{"formula": "AgRbH2Cl4", "sg": "I222", "xc": "MACE-MPA-0 (machine-learned potential)", "volume of the conventional unit cell (16 atoms) [Å³]": 416.1}
{"formula": "GaAl2Pt3Y6", "sg": "C2", "xc": "DFT (PBEsol)", "volume of the conventional unit cell (24 atoms) [Å³]": 538.5, "volume per atom [Å³]": 22.44}
{"formula": "Ni3CoZr4Ge4", "sg": "I-42m", "xc": "DFT (PBEsol)", "volume of the conventional unit cell (24 atoms) [Å³]": 368.8}
{"formula": "CuN2", "sg": "R-3m", "xc": "rev-vdW-DF2", "volume of the conventional unit cell (hexagonal axes, Z = 3) [Å³]": 81.57}
{"formula": "SrMnNiAs2", "sg": "I-4m2", "xc": "DFT (PBEsol)", "volume of the conventional unit cell (Z = 2) [Å³]": 184.5, "volume per atom [Å³]": 18.45}
{"formula": "TiLi2SiO5", "sg": "P4/nmm", "xc": "DFT (PBEsol)", "volume of the conventional unit cell (Z = 2) [Å³]": 181.6}
{"formula": "GaZn2AuGd", "sg": "I-4m2", "xc": "HSE06 hybrid DFT", "volume of the conventional unit cell [Å³]": 192.1, "number of atoms in the cell": 10, "volume per atom [Å³]": 19.21}
{"formula": "Ca2NaPO", "sg": "P4/mmm", "xc": "PET-OMAD-S+D3(BJ) (machine-learned potential)", "volume of the conventional unit cell (Z = 1) [Å³]": 88.41}
{"formula": "Co2Ir", "sg": "P-3m1", "xc": "DFT (PBEsol)", "remark": "not the ground state", "volume of the conventional unit cell (Z = 1) [Å³]": 35.79, "volume per atom [Å³]": 11.93}
{"formula": "W2C", "sg": "Pbcn", "xc": "r2SCAN meta-GGA", "volume of the conventional unit cell [Å³]": 149.3, "number of atoms in the cell": 12}
{"formula": "GaAuSr2Si2", "sg": "Imm2", "xc": "DFT (PBE)", "volume of the conventional unit cell [Å³]": 297.7, "number of atoms in the cell": 12, "volume per atom [Å³]": 24.81}
{"formula": "Co3YB2", "sg": "P6/mmm", "xc": "DFT (PBE)", "volume of the conventional unit cell [Å³]": 65.23, "number of formula units Z": 1}